DFT results

| crystal | symmetry | case | method | defect formation energy without geometry optimisation [eV] | net moment change [Bohr magnetons] |
|---|---|---|---|---|---|
| Ta₂AlC MAX phase | - | neutral carbon-site vacancy (V_C), C-rich growth conditions | r2SCAN | 2.16 | 0.0 |
| NiCu₂Zn | P4/mmm | neutral copper-site vacancy (V_Cu), Cu-rich growth conditions | r2SCAN | 1.26 | 0.0 |
| CaCuSeF | P4/nmm | neutral calcium-site vacancy (V_Ca), Ca-rich growth conditions | r2SCAN | 5.88 | 0.0 |
| YRu₄Sn₆ | I4̄2m | neutral ruthenium-site vacancy (V_Ru), Ru-rich growth conditions | r2SCAN | 0.97 | 0.0 |
| Zn₂(AsO₄)(OH) | P1̄ | neutral hydrogen-site vacancy (V_H), H-rich growth conditions | r2SCAN | 3.07 | 1 |